First-principles data

* HfMn in Pm-3m, cubic, element: H: DFT-r2SCAN average binding energy of inserted H 0.69 eV